Calculated properties

We ran DFT (r2SCAN) on Pt2Te [P63/mmc] and found that its average DOS within approximately ±0.4 eV of the Fermi level is 0.436 states/eV per atom.

We ran r²SCAN+rVV10 on the (121) surface of BeZnSi2As4 [I-4] and found that its E$_{surf}$ is 1.12 J/m2.

When AgBiOTe [P4/nmm] is calculated with r²SCAN shifted to the HSE06 gap, the computed onset energy in excess of the band gap E$_{g}$ is 0.54 eV, the photon energy hν at the 10 per micron onset of direct absorption is 1.75 eV, the 589 nm absorption coefficient due to k-conserving transitions is 24 per μm and the ideal solar cell efficiency for a 0.5 μm thick absorber with direct absorption only is 12.7 %.

We ran DFT (r2SCAN) on Ag$_{5}$MgSbO$_{6}$ [P-31c] and found that its magnitude of the Sb quadrupole coupling constant is 5.92 MHz, its highest NQR transition frequency for Sb is 1.78 MHz, its electric field gradient V$_{zz}$ at O is 7.66 ×10²¹ V/m², its O-site field-gradient asymmetry parameter is 0.45, its magnitude of the O quadrupole coupling constant is 4.74 MHz and its highest NQR transition frequency for O is 1.37 MHz.